Calculated properties

Task: estimate the PBEsol result for RbNaO in P4/nmm, #129.
Answer: unit cell volume 134.0 Å³ and number of formula units Z 2

Task: estimate the PBE result for M'-type YTaO4.
Answer: unit cell volume (Z = 2) 149.7 Å³ and volume per atom 12.47 Å³

Task: estimate the HSE06 result for TaHfW2 in Fm-3m, #225.
Answer: cell volume (Z = 4) 277.5 Å³

Task: estimate the MACE-MPA-0 (machine-learned potential) result for BaCd2O3 in Immm, #71.
Answer: unit-cell volume (12 atoms) 201.5 Å³

Q: What does MACE-MPA-0 (machine-learned potential) give for BaZrPI in R3m, #160?
A: The volume of the unit cell (hexagonal axes) is 355.5 Å³ and the number of atoms in the cell is 12.

Q: What does r2SCAN+U+rVV10 give for NiFeCl5 in C2/c, #15?
A: The cell volume is 663.9 Å³, the number of formula units Z is 4 and the volume per atom is 23.71 Å³.

Task: estimate the LDA result for ScSb3Se4Te2 in Pm, #6.
Answer: unit-cell volume 268.3 Å³ and number of formula units Z 1

Q: What does HSE06 give for Be2NiPdO6 in R3?
A: The conventional cell volume (hexagonal axes, Z = 3) is 279.7 Å³.